HSE06 + spin-orbit coupling predicts that holes in the valence band of Sr6CaSn(BO3)6 (R-3) (remark: The holes are so heavy that they may hop rather than move in bands, which the calculation assumes) has a S at carrier concentration 1e+18 cm⁻³ and T = 600 K of 841 μV/K, a S at carrier concentration 1e+19 cm⁻³ and T = 600 K of 642 μV/K, a S at carrier concentration 1e+20 cm⁻³ and T = 600 K of 444 μV/K and a S at carrier concentration 1e+21 cm⁻³ and T = 600 K of 246 μV/K.
HSE06 + spin-orbit coupling gives free carriers (electrons) in ZnO (zinc oxide) (P63mc) a S at carrier concentration 1e+19 cm⁻³ and T = 600 K of -215 μV/K and a S at carrier concentration 1e+20 cm⁻³ and T = 600 K of -70 μV/K.
r²SCAN + spin-orbit coupling gives holes in TaMnFeGe (F-43m) (remark: The undoped crystal's own electrons and holes change the coefficient by 10 μV/K or more up to 10¹⁸ per cm³ at 600 K and up to 10¹⁹ at 900 K, and the second set's often at heavier doping and lower temperature too. Those values hang on the gap, and on giving electrons and holes the same relaxation time. HSE06 gives these bands a gap of 1.21 eV) a S at carrier concentration 1e+18 cm⁻³ and T = 600 K of 405 μV/K, a S at carrier concentration 1e+19 cm⁻³ and T = 600 K of 412 μV/K, a S at carrier concentration 1e+20 cm⁻³ and T = 600 K of 234 μV/K and a S at carrier concentration 1e+21 cm⁻³ and T = 600 K of 101 μV/K.
r²SCAN + spin-orbit coupling predicts that free carriers (electrons) in SrSiP2 (I-42d) has a S at carrier concentration 1e+18 cm⁻³ and T = 600 K of -659 μV/K, a S at carrier concentration 1e+19 cm⁻³ and T = 600 K of -464 μV/K, a S at carrier concentration 1e+20 cm⁻³ and T = 600 K of -287 μV/K and a S at carrier concentration 1e+21 cm⁻³ and T = 600 K of -133 μV/K.
r²SCAN + spin-orbit coupling predicts that holes in the valence band of ZnAlSbTe (R3m) has a S at carrier concentration 1e+18 cm⁻³ and T = 600 K of 526 μV/K, a S at carrier concentration 1e+19 cm⁻³ and T = 600 K of 333 μV/K, a S at carrier concentration 1e+20 cm⁻³ and T = 600 K of 163 μV/K and a S at carrier concentration 1e+21 cm⁻³ and T = 600 K of 56 μV/K.
HSE06 + spin-orbit coupling gives holes in BaSn2 (P-3m1) a S at carrier concentration 1e+18 cm⁻³ and T = 600 K of 31 μV/K, a S at carrier concentration 1e+19 cm⁻³ and T = 600 K of 43 μV/K and a S at carrier concentration 1e+20 cm⁻³ and T = 600 K of 70 μV/K.
HSE06 + spin-orbit coupling gives holes in the valence band of K2AuBi intermetallic (Cmcm) a S at carrier concentration 1e+18 cm⁻³ and T = 600 K of 694 μV/K, a S at carrier concentration 1e+19 cm⁻³ and T = 600 K of 496 μV/K, a S at carrier concentration 1e+20 cm⁻³ and T = 600 K of 299 μV/K and a S at carrier concentration 1e+21 cm⁻³ and T = 600 K of 123 μV/K.
HSE06 + spin-orbit coupling predicts that free carriers (electrons) in AuPS4 (P-1) has a S at carrier concentration 1e+18 cm⁻³ and T = 600 K of -627 μV/K, a S at carrier concentration 1e+19 cm⁻³ and T = 600 K of -429 μV/K, a S at carrier concentration 1e+20 cm⁻³ and T = 600 K of -240 μV/K and a S at carrier concentration 1e+21 cm⁻³ and T = 600 K of -90 μV/K.
HSE06 + spin-orbit coupling gives holes in K2AgNbS4 (Fddd) a S at carrier concentration 1e+18 cm⁻³ and T = 600 K of 699 μV/K, a S at carrier concentration 1e+19 cm⁻³ and T = 600 K of 501 μV/K, a S at carrier concentration 1e+20 cm⁻³ and T = 600 K of 306 μV/K and a S at carrier concentration 1e+21 cm⁻³ and T = 600 K of 133 μV/K.
HSE06 + spin-orbit coupling predicts that holes in Ba4ZrO6 (R-3c) has a S at carrier concentration 1e+18 cm⁻³ and T = 600 K of 671 μV/K, a S at carrier concentration 1e+19 cm⁻³ and T = 600 K of 474 μV/K, a S at carrier concentration 1e+20 cm⁻³ and T = 600 K of 282 μV/K and a S at carrier concentration 1e+21 cm⁻³ and T = 600 K of 125 μV/K.
r²SCAN + spin-orbit coupling gives holes in the valence band of CuGa3P2Se2 (P-4m2) (remark: The undoped crystal's own electrons and holes change the coefficient by 10 μV/K or more up to 10¹⁹ per cm³ at 900 K, and the second set's often at heavier doping and lower temperature too. Those values hang on the gap, and on giving electrons and holes the same relaxation time. r2SCAN usually makes a gap too narrow. HSE06 gives these bands a gap of 1.53 eV) a S at carrier concentration 1e+18 cm⁻³ and T = 600 K of 683 μV/K, a S at carrier concentration 1e+19 cm⁻³ and T = 600 K of 486 μV/K, a S at carrier concentration 1e+20 cm⁻³ and T = 600 K of 295 μV/K and a S at carrier concentration 1e+21 cm⁻³ and T = 600 K of 132 μV/K.
HSE06 + spin-orbit coupling predicts that holes in hexagonal WSi2 (P6222) has a S at carrier concentration 1e+18 cm⁻³ and T = 600 K of 117 μV/K, a S at carrier concentration 1e+19 cm⁻³ and T = 600 K of 365 μV/K, a S at carrier concentration 1e+20 cm⁻³ and T = 600 K of 206 μV/K and a S at carrier concentration 1e+21 cm⁻³ and T = 600 K of 83 μV/K.
r²SCAN + spin-orbit coupling predicts that holes in the valence band of potassium palladium oxide (KPd2O3) (R-3m) (remark: The undoped crystal's own electrons and holes change the coefficient by 10 μV/K or more up to 10¹⁹ per cm³ at 600 K and up to 10²⁰ at 900 K, and the second set's often at heavier doping and lower temperature too. Those values hang on the gap, and on giving electrons and holes the same relaxation time. r2SCAN usually makes a gap too narrow. HSE06 gives these bands a gap of 1.71 eV) has a S at carrier concentration 1e+18 cm⁻³ and T = 600 K of 213 μV/K, a S at carrier concentration 1e+19 cm⁻³ and T = 600 K of 374 μV/K, a S at carrier concentration 1e+20 cm⁻³ and T = 600 K of 285 μV/K and a S at carrier concentration 1e+21 cm⁻³ and T = 600 K of 127 μV/K.
r²SCAN + spin-orbit coupling gives holes in the valence band of GaSiO3 (P-31m) a S at carrier concentration 1e+18 cm⁻³ and T = 600 K of 577 μV/K, a S at carrier concentration 1e+19 cm⁻³ and T = 600 K of 380 μV/K, a S at carrier concentration 1e+20 cm⁻³ and T = 600 K of 197 μV/K and a S at carrier concentration 1e+21 cm⁻³ and T = 600 K of 97 μV/K.
r²SCAN + spin-orbit coupling gives holes in the valence band of BN (boron nitride) (P63/mmc) a S at carrier concentration 1e+18 cm⁻³ and T = 600 K of 637 μV/K, a S at carrier concentration 1e+19 cm⁻³ and T = 600 K of 439 μV/K, a S at carrier concentration 1e+20 cm⁻³ and T = 600 K of 246 μV/K and a S at carrier concentration 1e+21 cm⁻³ and T = 600 K of 91 μV/K.
HSE06 + spin-orbit coupling predicts that free carriers (electrons) in ZrSiTe (zirconium silicon telluride) (P4/nmm) has a S at carrier concentration 1e+18 cm⁻³ and T = 600 K of -9 μV/K and a S at carrier concentration 1e+19 cm⁻³ and T = 600 K of -9 μV/K.
HSE06 + spin-orbit coupling predicts that holes in Y2GeO5 (Pnma) has a S at carrier concentration 1e+18 cm⁻³ and T = 600 K of 799 μV/K, a S at carrier concentration 1e+19 cm⁻³ and T = 600 K of 601 μV/K, a S at carrier concentration 1e+20 cm⁻³ and T = 600 K of 402 μV/K and a S at carrier concentration 1e+21 cm⁻³ and T = 600 K of 198 μV/K.
HSE06 + spin-orbit coupling predicts that holes in the valence band of TlC3H2Se (P-1) has a S at carrier concentration 1e+18 cm⁻³ and T = 600 K of 667 μV/K, a S at carrier concentration 1e+19 cm⁻³ and T = 600 K of 468 μV/K, a S at carrier concentration 1e+20 cm⁻³ and T = 600 K of 273 μV/K and a S at carrier concentration 1e+21 cm⁻³ and T = 600 K of 94 μV/K.
HSE06 + spin-orbit coupling gives free carriers (electrons) in Th3P4 (thorium(IV) phosphide) (I-43d) a S at carrier concentration 1e+18 cm⁻³ and T = 600 K of -411 μV/K, a S at carrier concentration 1e+19 cm⁻³ and T = 600 K of -291 μV/K, a S at carrier concentration 1e+20 cm⁻³ and T = 600 K of -122 μV/K and a S at carrier concentration 1e+21 cm⁻³ and T = 600 K of -49 μV/K.
HSE06 + spin-orbit coupling gives holes in the valence band of barium silver bismuth telluride (BaAgBiTe3) (P21/m) a S at carrier concentration 1e+18 cm⁻³ and T = 600 K of 145 μV/K, a S at carrier concentration 1e+19 cm⁻³ and T = 600 K of 413 μV/K and a S at carrier concentration 1e+20 cm⁻³ and T = 600 K of 224 μV/K.
r²SCAN + spin-orbit coupling gives free carriers (electrons) in ordered HgSe0.25S0.75 (Pmn21) (remark: The undoped crystal's own electrons and holes change the coefficient by 10 μV/K or more up to 10¹⁸ per cm³ at 300 K, up to 10¹⁹ at 600 K and up to 10¹⁹ at 900 K, and the second set's often at heavier doping and lower temperature too. Those values hang on the overlap, and on giving electrons and holes the same relaxation time. r2SCAN can close a real gap) a S at carrier concentration 1e+18 cm⁻³ and T = 600 K of -63 μV/K and a S at carrier concentration 1e+19 cm⁻³ and T = 600 K of -76 μV/K.
HSE06 + spin-orbit coupling gives free carriers (electrons) in RuBr3 (ruthenium(III) bromide) (Pmmn) a S at carrier concentration 1e+18 cm⁻³ and T = 600 K of -699 μV/K, a S at carrier concentration 1e+19 cm⁻³ and T = 600 K of -501 μV/K, a S at carrier concentration 1e+20 cm⁻³ and T = 600 K of -302 μV/K and a S at carrier concentration 1e+21 cm⁻³ and T = 600 K of -110 μV/K.
HSE06 + spin-orbit coupling gives free carriers (electrons) in AgAlSeS (Cc) a S at carrier concentration 1e+18 cm⁻³ and T = 600 K of -380 μV/K, a S at carrier concentration 1e+19 cm⁻³ and T = 600 K of -192 μV/K and a S at carrier concentration 1e+20 cm⁻³ and T = 600 K of -61 μV/K.
r²SCAN + spin-orbit coupling predicts that holes in the valence band of calcium lanthanum oxide (CaLa2O4) (Pnma) has a S at carrier concentration 1e+18 cm⁻³ and T = 600 K of 711 μV/K, a S at carrier concentration 1e+19 cm⁻³ and T = 600 K of 513 μV/K, a S at carrier concentration 1e+20 cm⁻³ and T = 600 K of 316 μV/K and a S at carrier concentration 1e+21 cm⁻³ and T = 600 K of 128 μV/K.
r²SCAN + spin-orbit coupling predicts that holes in the valence band of LuVO4 (lutetium orthovanadate) (Cmcm) has a S at carrier concentration 1e+18 cm⁻³ and T = 600 K of 800 μV/K, a S at carrier concentration 1e+19 cm⁻³ and T = 600 K of 602 μV/K, a S at carrier concentration 1e+20 cm⁻³ and T = 600 K of 403 μV/K and a S at carrier concentration 1e+21 cm⁻³ and T = 600 K of 208 μV/K.
HSE06 + spin-orbit coupling predicts that free carriers (electrons) in C4H5AgN2 (P21/c) has a S at carrier concentration 1e+18 cm⁻³ and T = 600 K of -734 μV/K, a S at carrier concentration 1e+19 cm⁻³ and T = 600 K of -535 μV/K, a S at carrier concentration 1e+20 cm⁻³ and T = 600 K of -337 μV/K and a S at carrier concentration 1e+21 cm⁻³ and T = 600 K of -141 μV/K.
r²SCAN + spin-orbit coupling gives holes in the valence band of HgGeSe (P3m1) (remark: The undoped crystal's own electrons and holes change the coefficient by 10 μV/K or more up to 10¹⁹ per cm³ at 300 K, up to 10²⁰ at 600 K and up to 10²⁰ at 900 K, and the second set's often at heavier doping and lower temperature too. Those values, of which some even have their sign reversed, hang on the gap, and on giving electrons and holes the same relaxation time. r2SCAN usually makes a gap too narrow. HSE06 gives these bands a gap of 0.20 eV) a S at carrier concentration 1e+18 cm⁻³ and T = 600 K of -35 μV/K, a S at carrier concentration 1e+19 cm⁻³ and T = 600 K of 27 μV/K, a S at carrier concentration 1e+20 cm⁻³ and T = 600 K of 142 μV/K and a S at carrier concentration 1e+21 cm⁻³ and T = 600 K of 40 μV/K.
HSE06 + spin-orbit coupling gives holes in the valence band of calcium platinum oxide (CaPt3O6) (Cmmm) a S at carrier concentration 1e+18 cm⁻³ and T = 600 K of 710 μV/K, a S at carrier concentration 1e+19 cm⁻³ and T = 600 K of 512 μV/K, a S at carrier concentration 1e+20 cm⁻³ and T = 600 K of 312 μV/K and a S at carrier concentration 1e+21 cm⁻³ and T = 600 K of 98 μV/K.
r²SCAN + spin-orbit coupling gives holes in the valence band of Ba3(BO3)P (P63/mmc) a S at carrier concentration 1e+18 cm⁻³ and T = 600 K of 692 μV/K, a S at carrier concentration 1e+19 cm⁻³ and T = 600 K of 494 μV/K, a S at carrier concentration 1e+20 cm⁻³ and T = 600 K of 295 μV/K and a S at carrier concentration 1e+21 cm⁻³ and T = 600 K of 89 μV/K.
r²SCAN + spin-orbit coupling gives holes in WO2(TeO3) (Cc) a S at carrier concentration 1e+18 cm⁻³ and T = 600 K of 707 μV/K, a S at carrier concentration 1e+19 cm⁻³ and T = 600 K of 509 μV/K, a S at carrier concentration 1e+20 cm⁻³ and T = 600 K of 316 μV/K and a S at carrier concentration 1e+21 cm⁻³ and T = 600 K of 146 μV/K.
HSE06 predicts that free carriers (electrons) in NdZnPO (R-3m) has a S at carrier concentration 1e+18 cm⁻³ and T = 600 K of -682 μV/K, a S at carrier concentration 1e+19 cm⁻³ and T = 600 K of -484 μV/K, a S at carrier concentration 1e+20 cm⁻³ and T = 600 K of -289 μV/K and a S at carrier concentration 1e+21 cm⁻³ and T = 600 K of -110 μV/K.
r²SCAN + spin-orbit coupling predicts that holes in the valence band of ordered GeTe0.5S0.5 (P21/m) (remark: The undoped crystal's own electrons and holes change the coefficient by 10 μV/K or more up to 10¹⁸ per cm³ at 600 K and up to 10¹⁹ at 900 K, and the second set's often at heavier doping and lower temperature too. Those values hang on the gap, and on giving electrons and holes the same relaxation time. r2SCAN usually makes a gap too narrow. HSE06 gives these bands a gap of 0.83 eV) has a S at carrier concentration 1e+18 cm⁻³ and T = 600 K of 574 μV/K, a S at carrier concentration 1e+19 cm⁻³ and T = 600 K of 402 μV/K, a S at carrier concentration 1e+20 cm⁻³ and T = 600 K of 242 μV/K and a S at carrier concentration 1e+21 cm⁻³ and T = 600 K of 96 μV/K.